At the G0W0 with spin-orbit coupling level, InRbTe2 (I4/mcm) shows a computed band gap of 2.10 eV. At the DFT-LDA level, TlGaPAs (R3m) shows a shear modulus (Hill average) of 34.28 GPa, a Young's modulus (Hill average) of 87.91 GPa, an elastic constant C11 of 119.0 GPa, an elastic constant C12 of 44.67 GPa, an elastic constant C13 of 37.04 GPa and an elastic constant C33 of 130.2 GPa.